Computed values

According to r²SCAN+rVV10, tetragonal GaAlP2 (gallium aluminum phosphide) (space group P-4m2) has a unit-cell volume (4 atoms) of 81.16 Å³.
According to r²SCAN+rVV10, Ruddlesden-Popper Rb3Cd2Cl7 has a unit-cell volume (Z = 2) of 704.2 Å³.
At the PBEsol level, rhombohedral BiTlSe2 (bismuth thallium selenide) (space group R-3m) shows a unit-cell volume (hexagonal axes) of 345.4 Å³, a number of atoms in the cell of 12 and a volume per atom of 28.78 Å³.
At the r²SCAN+U level, triclinic CdVF6 (cadmium vanadium fluoride) (space group P-1) shows a unit-cell volume (8 atoms) of 109.9 Å³.